First-principles data

ordered GaSe0.5S0.5 [P63mc], carriers: holes
functional: full matrix elements in PBEsol, on HSE06's bands
full-matrix-element hole mobility: 81 cm2/V·s